First-principles data

Crystal; Space group; Functional; Result
α-CdCs2I4; P2_1/m; r2SCAN+rVV10 shifted to the HSE06 gap; "refractive index at long wavelengths 1.87; electronic permittivity 3.49; refractive index at 589 nm 1.93; birefringence at long wavelengths 0.014; birefringence at 589 nm 0.015; Abbe number 21"
BiIrLaO6; P312; PBEsol; lowest optical phonon at the zone centre (negative if imaginary) 68.52 cm⁻¹